Calculated properties

crystal; space group; functional; result
Cr₂Mo₃O₁₂; Pbcn; r²SCAN; "cell volume V (68 atoms) 891.5 Å³; volume per atom 13.11 Å³"
Sr₂MgAg₃; Cm; r²SCAN; "cell volume V 319.9 Å³; number of formula units Z 2"